Calculated properties

At the LDA level, MnAu5 (space group Pmmn) (no spin) shows a density of states N(E) averaged over approximately EF ± 0.4 eV of 1.343 states/eV per atom.
According to r2SCAN+U, Na2Mn(SeO4)2·2H2O (space group P21/c, #14) has a magnetic moment per atom of 0.00 μB per atom.
At the EAM (force field) level, WMo8 (space group I4/mmm) (+1.2% biaxial strain in the (100) plane) shows a volume per atom of 15.9 Å3/atom.
According to r2SCAN+rVV10, a film of cubic SrF2(111) on cubic HfO2(111) has a work per unit area to separate the interface into two free surfaces of 0.800 J/m², a d_min (film–substrate) of 2.07 Å and a dipole-induced potential shift at the interface of -1.03 eV.
According to r2SCAN, ZrTa2N (space group I4/mmm, #139) has a mass density of 12.36 g/cm³, an energy relative to the most stable decomposition products of 21 meV atom⁻¹, an atomization energy per atom of 7.56 eV per atom and an electronic density of states at the Fermi level N(EF) of 0.40 per eV per atom.
At the r2SCAN+U shifted to the HSE06 gap level, Ca2MnTaO6 (space group P21/c, #14) shows a refractive index n for 589 nm light polarised at 9° to the c axis of 2.18, a refractive index for 589 nm light polarised at an angle of 47° to the a-axis of 2.26 and an index of refraction at 39° to the b-axis for a wavelength of 589 nm of 2.27.
According to r2SCAN+U, Ba2PaPuO6 (space group P21/c, #14) has a Vzz at the Ba nucleus of -8.32 ×10²¹ V/m², an EFG asymmetry parameter η at the Ba site of 0.19, a Ba NQCC (absolute value) of 47.5 MHz and a highest Ba NQR frequency of 23.9 MHz.
At the r2SCAN+U shifted to the HSE06 gap level, AgMnIrCl6 (space group P-31c, #163) shows a RI (long-wavelength limit) of 2.04, a high-frequency relative permittivity of 4.17, a refractive index at a wavelength of 589 nm of 2.12, a long-wavelength refractive-index anisotropy of 0.019, an optical anisotropy Δn (589 nm) of 0.018 and an Abbe no. of 17.
At the r2SCAN level, Ba2Ca3Ag4 (space group P21/c, #14) shows an electronic DOS at the Fermi energy of 0.57 per eV per atom.
According to r2SCAN+rVV10, K3InBr6 (space group P21/c, #14) has an energy above the convex hull of 0.0 meV atom⁻¹, an atomization energy per atom of 3.04 eV per atom and a mass density of 3.54 g/cm³.
According to r2SCAN+rVV10, Ba2Cd2As3 (space group C2/m, #12) has a 4p orbital population per As atom (occupied states) of 4.6 and a centroid of the occupied As 4p PDOS (E_VBM = 0) of -2.23 eV.
According to r2SCAN, KLiHgS2 (space group I-4m2) has a nearest-neighbour Hg–S distance of 2.57 Å, a nearest-neighbour Li–S distance of 2.57 Å and a nearest-neighbour K–S distance of 3.48 Å.
According to PBEsol, magnesium orthogermanate (space group Imma, #74) (+1% [001] uniaxial strain) has a lowest Γ-point phonon frequency excluding acoustic modes (imaginary reported as negative) of 150.4 cm^-1.
At the r2SCAN + SOC level, hole carriers in LaAsO3 (space group P21/m, #11) shows a (S²σ/τ)_max at T = 300 K subject to abs(S) ≥ 100 μV/K of 11 ×10¹⁰ W/(m K² s).
According to r2SCAN, Fe3Co2Pt4 (space group C2/m, #12) has a d ln μ/d ln V of the magnetic moment μ of 0.36 and a bulk modulus B of 216 GPa.
According to r2SCAN, Ca2NiPt4Sb3 (space group P-4m2, #115) has a mass density of 10.1 g/cm³.
According to r2SCAN, Ti4SnC2S (space group P-6m2) has a bulk modulus K of 160 GPa.
At the G0W0+BSE level, NaF5 (space group I41/amd, #141) (at 10 GPa) (remark: doubtful: the k-mesh, or the interpolation on it, may be too coarse) shows a binding energy of the first direct exciton of 0.381 eV, an excitation energy of the lowest-lying bright excitonic state of 1.731 eV and an onset of the high-absorption region (α ≥ 10/μm) of 1.557 eV.
At the HSE06 level, LaAgO2(10-10) surface (space group P63/mmc, #194) (AgO2 termination above 2 La, from the bulk band edges) shows an E_vac − E_CBM of 1.85 eV.
According to HSE06, a F-for-O substitution in monoclinic indium niobate (on the 4g position, fractional coordinates 0.24, 0.12, 0.6) (remark: further charges may be stable) has a full width at half maximum of the emission band at 300 K for hole capture at charge 0 of 0.69 eV.
According to r2SCAN, LaRhH6 (space group R-3m, #166) has a bulk modulus K of 71 GPa.
At the PBEsol level, LaBiAl2O6 (space group P-3m1, #164) shows a computed energy gap of 2.12 eV.
According to MACE-MPA-0 (machine-learned potential), Ba4SiGe3 (space group Cm) (+1.6% uniaxial strain along [010]) has a volume per atom of 33.5 Å3/atom.
According to r2SCAN, Hf3As2 (space group Pnma, #62) has a DOS at the Fermi level (SOC included) of 0.42 per eV per atom.
According to r2SCAN with HSE06 band edges, a HfSi2/AlGaN2(000-1) Schottky junction (remark: this method failed its lab check) has an n-type SBH of 2.17 eV and a p-type SBH of 2.02 eV.
According to r2SCAN, La2Pt8Ge (space group Amm2, #38) has a computed band-gap energy (incl. SOC) of 0.00 eV.
According to r2SCAN, Na2Pb3ZrS6 (space group C2/m, #12) has an average Bader charge of Na of 0.86 e, an average Bader charge of Pb of 1.07 e, an average Bader charge of Zr of 2.20 e and an average Bader charge of S of -1.19 e.
At the r2SCAN+rVV10 level, zirconium(IV) chloride (space group P2/c, #13) shows a shear modulus of elasticity of 7.9 GPa, an E of 19.8 GPa, a Poisson ratio (ν) of 0.25, a mass density of 2.85 g/cm³, a bulk modulus B of 12.7 GPa and an AU of 1.4. In the lab, it shows a density of 2.8 g/cm³ (monoclinic).
According to r2SCAN, Ba3Au4In2Ga2 (space group P-3m1, #164) has a mass density of 8.25 g/cm³.
At the r2SCAN level, BaSrCd2F8 (space group I-4, #82) shows an effective hole mass parallel to the ab plane of 9.9 m_0 and a c-axis hole effective mass of 16 m_0.
At the r2SCAN level, Zr2Co3Al (space group P63/mmc, #194) shows a ΔHf of -0.33 eV per atom.
At the PBEsol level, Al5As3Sb2 (space group Imm2) (+2% biaxial strain in the (001) plane) (remark: without LO-TO splitting) shows a highest optical phonon frequency at Γ of 342 cm^-1.